Simulation summary

rutile vanadium dioxide by DFT (LDA) → volume of the conventional unit cell 56.27 Å³, number of atoms in the cell 6, volume per atom 9.379 Å³
Fe2Zn2Ge (space group P-3m1) by DFT-HSE06 → unit-cell volume (Z = 1) 77.50 Å³
SrScAgTe3 (space group C2/m) by MACE-MPA-0+D3(BJ) (machine-learned potential) → conventional cell volume (Z = 4) 692.8 Å³
ZrTiPd2Si2 (space group R3m) by DFT-r2SCAN → cell volume V (hexagonal axes) 318.6 Å³, number of atoms in the cell 18
La4SnGe (space group P2_1/m) by DFT-r2SCAN → unit cell volume 380.3 Å³, number of atoms in the cell 12
Cu5NiSn2 (space group Pmm2) by DFT-PBEsol → volume of the conventional unit cell (8 atoms) 108.4 Å³
Ba3LaRuIrO9 (space group P6_3mc) by DFT-r2SCAN → volume of the unit cell 462.0 Å³, number of formula units Z 2
CsVP2 (space group Fd-3m) by DFT-PBEsol → unit-cell volume (32 atoms) 1019 Å³
CuIn4AlSe8 (space group P-42m) by r2SCAN+D3(BJ)-ATM → unit cell volume (14 atoms) 377.9 Å³, volume per atom 26.99 Å³
Ag3O(SO4) (space group Cc) by DFT-r2SCAN → unit cell volume (Z = 4) 524.5 Å³
La2BiAlO6 (space group C2/m) by SevenNet-0 (machine-learned potential) → conventional cell volume (20 atoms) 282.6 Å³, volume per atom 14.13 Å³
MgZnF4 (space group I41md) by SevenNet-l3i5+D3(BJ) (machine-learned potential) → unit cell volume (24 atoms) 276.6 Å³, volume per atom 11.53 Å³
orthorhombic sodium perchlorate (space group Cmcm) by vdW-DF-cx → unit-cell volume (Z = 4) 334.3 Å³, volume per atom 13.93 Å³
AgIn3Sb2Te2 (space group P-4m2) by HSEsol → unit cell volume 267.2 Å³, number of atoms in the cell 8
yttrium niobate (YNbO4) (space group P-4m2) by MACE-MPA-0 (machine-learned potential) → cell volume 70.75 Å³, number of atoms in the cell 6
gadolinium vanadate (GdVO4) (space group I4_1/amd) by DFT-PBE → conventional cell volume (Z = 4) 337.4 Å³
α-aluminum by DFT-r2SCAN → volume of the unit cell (4 atoms) 63.48 Å³, volume per atom 15.87 Å³
GaAlSb2 (space group P3m1) by DFT-PBEsol → unit-cell volume 115.8 Å³, number of atoms in the cell 4
Cu4NiTiSe4 (space group C2) by r2SCAN+rVV10 → cell volume (20 atoms) 350.4 Å³
CaHfBr6 (space group Pmma) by rVV10 → unit cell volume (16 atoms) 442.0 Å³, volume per atom 27.63 Å³
In4Ga2PAs5 (space group C2) by PET-OMat-S (machine-learned potential) → cell volume V (24 atoms) 650.3 Å³
Nb2Ru6B (space group Fm-3m) by DFT-r2SCAN → unit cell volume (36 atoms) 493.6 Å³
Re3S5Se (space group P3m1) by rVV10 → unit cell volume (9 atoms) 170.4 Å³
HfO2 (space group P42/nmc) by MS-B86bl → unit cell volume 66.95 Å³, number of formula units Z 2
Cu2In3 (space group P-3m1) by DFT-r2SCAN → unit-cell volume 96.30 Å³, number of formula units Z 1, volume per atom 19.26 Å³
HfZrSi2As2 (space group P4mm) by optB88-vdW → unit cell volume 109.7 Å³, number of atoms in the cell 6, volume per atom 18.28 Å³
MgPbSnS3 (space group P3m1) by DFT-PBEsol → cell volume V 134.1 Å³, number of formula units Z 1, volume per atom 22.36 Å³
SnGe3Se2Te2 (space group Cm) by DFT-HSE06 → unit cell volume (16 atoms) 427.7 Å³, volume per atom 26.73 Å³
TaRh (space group P4/mmm) by OFR2 → unit cell volume 30.91 Å³, number of atoms in the cell 2
Ti2PtAl3 (space group Cmmm) by EAM (force field) (remark: doubtful: it relaxed to a cell whose proportions differ from the given one's by over 8%) → conventional cell volume 197.8 Å³, number of atoms in the cell 12
SrBr (space group Fm-3m) by DFT-PBE → unit cell volume (Z = 4) 268.5 Å³
Hf2C (space group P-3m1) by r2SCAN+SOC → cell volume (Z = 1) 49.24 Å³